DFT results

PBEsol+DMFT gives TaW2Mo5 [P4/mmm] a γ of 10.112 mJ/(mol K²).
PBEsol+DMFT predicts that CaMn2P2 [I4/mmm] has a γ of 43.985 mJ/(mol K²).
PBEsol+DMFT gives Sc2Ni2GaSi [C2/m] a γ of 12.138 mJ/(mol K²).
PBEsol+DMFT predicts that Ti6Y2N [P-3m1] (pressurized to 3 GPa) has a γ of 22.167 mJ/(mol K²).
PBEsol+DMFT predicts that NbW2Al [Immm] has a γ of 8.160 mJ/(mol K²).
PBEsol+DMFT gives Fe4CoGa5 [P4/mmm] (-1% isotropic strain within the (001) plane) a γ of 54.24 mJ/(mol K²).
PBEsol+DMFT gives the VMo2 (001) surface [C2/m] (thickness t = 4.4 Å) a γ of 13.695 mJ/(mol K²).
PBEsol+DMFT gives TaWRu4 [Cmmm] a γ of 14.466 mJ/(mol K²).
PBEsol+DMFT gives Zr2Hf2CoIrSi4 [C222] a γ of 25.35 mJ/(mol K²).
PBEsol+DMFT gives V2MoAl [Immm] a γ of 20.184 mJ/(mol K²).
PBEsol+DMFT predicts that Ir2Co5 [R-3m] (remark: doubtful: differences from other cells or methods may come from unequal k-meshes, smearings or other settings) has a γ of 71.96 mJ/(mol K²).
PBEsol+DMFT gives Cu2SiSe4 [I-42m] (+0.8% isotropic strain within the (110) plane) a γ of 13.811 mJ/(mol K²).
PBEsol+DMFT predicts that NaMoCl6 [R-3] has a γ of 49.792 mJ/(mol K²).
PBEsol+DMFT gives a (0001)-cut slab of Li2NiO2 (thickness ≈ 10 Å, Ag substituted for the outermost Li) a γ of 14.840 mJ/(mol K²).
PBEsol+DMFT predicts that HfMoSi [P-62m] has a γ of 9.582 mJ/(mol K²).
PBEsol+DMFT predicts that Pt4Ni3Sn [I4/mmm] has a γ of 65.200 mJ/(mol K²).
PBEsol+DMFT predicts that CrB-type nickel monoboride (NiB) (strained +6.75% in shear between [100] and [010]) has a γ of 1.460 mJ/(mol K²).
PBEsol+DMFT predicts that PtNi2CuRu4 [P4mm] has a γ of 28.824 mJ/(mol K²).
PBEsol+DMFT gives RuCoAl [Cmcm] (+1.6% biaxial strain in (001), no Poisson relaxation) a γ of 52.86 mJ/(mol K²).
PBEsol+DMFT gives HfNbAl4 [F-43m] a γ of 4.974 mJ/(mol K²).
PBEsol+DMFT predicts that W4Fe [I4/m] (using the Cr4Fe cell parameters) has a γ of 18.660 mJ/(mol K²).
PBEsol+DMFT predicts that Co3Ni [P4/mmm] has a γ of 51.80 mJ/(mol K²).
PBEsol+DMFT gives RbCrTeO6 [P312] (pressurized to 5 GPa) a γ of 43.227 mJ/(mol K²).
PBEsol+DMFT predicts that NiAlAsSe [R3m] has a γ of 8.976 mJ/(mol K²).